First-principles data

Formula; Space group; Case; Method; Remark; Result
tetragonal praseodymium oxytelluride (Pr2O2Te); No. 139; V_O center; r²SCAN with HSE06 band edges; further charges may be stable; 300 K emission peak width (FWHM) for capture of a CBM electron by the +2 charge state 0.48 eV
monoclinic CsP2S7V; No. 5; -; r2SCAN; -; "C11 73.9 GPa; C12 12.3 GPa; C13 7.1 GPa; C22 44.8 GPa; C23 3.7 GPa; C33 16.4 GPa"